| Compound | Space group | Theory | Remark | Result |
|---|---|---|---|---|
| orthorhombic Y3NbO7 | Cmcm | MACE-MPA-0 (machine-learned potential) | - | cell volume V 594.9 Å³; number of atoms in the cell 44 |
| orthorhombic SrMgPt | Pnma | r2SCAN | - | volume of the conventional unit cell 287.4 Å³; number of formula units Z 4 |
| fcc gold | - | revPBE | - | cell volume V 73.08 Å³; number of atoms in the cell 4 |
| tetragonal silver indium telluride | I-42d | MS-PBEl | - | unit cell volume 544.2 Å³; number of atoms in the cell 16 |
| AuPbBi | P3m1 | r2SCAN | doubtful: it relaxed to a cell whose proportions differ from the given one's by over 8% | unit cell volume (3 atoms) 89.84 Å³ |
| trigonal GeIr3Te2 | P-3m1 | r2SCAN+D4 | - | unit cell volume 224.5 Å³; number of formula units Z 2 |
| NiCu2Zn | P4/mmm | PET-OMat-S (machine-learned potential) | - | volume of the conventional unit cell 47.67 Å³; number of formula units Z 1; volume per atom 11.92 Å³ |
| 1T-titanium disulfide | - | r2SCAN+D3 | - | volume of the conventional unit cell 57.18 Å³; number of atoms in the cell 3; volume per atom 19.06 Å³ |
| monoclinic Cu4GeSiS6 | Pc | HSE06 | - | unit cell volume 437.8 Å³; number of formula units Z 2 |
| orthorhombic Rh2Co4CuAl7 | Amm2 | PBEsol | - | unit cell volume 337.9 Å³; number of atoms in the cell 28 |
| cubic LiMnIrH6 | F-43m | r2SCAN | - | cell volume V (Z = 4) 286.2 Å³ |
| orthorhombic Co3Ga2Sb2 | Immm | r2SCAN | - | unit cell volume (Z = 2) 214.5 Å³; volume per atom 15.32 Å³ |
| monoclinic ordered Hf0.5Zr0.5H2S2 | C2/m | PET-OMAD-S+D3(BJ) (machine-learned potential) | - | cell volume V 335.3 Å³; number of atoms in the cell 20; volume per atom 16.77 Å³ |
| alpha-NaFeO2-type SrHfN2 | R-3m | HSE06 | - | cell volume (hexagonal axes) 170.8 Å³; number of atoms in the cell 12; volume per atom 14.23 Å³ |
| K2PtBr6 | I4/m | r2SCAN+rVV10 | - | unit cell volume 530.3 Å³; number of formula units Z 2 |
| MgAu2SnSe4 | I-4 | r2SCAN+rVV10 | - | conventional cell volume (Z = 2) 425.0 Å³ |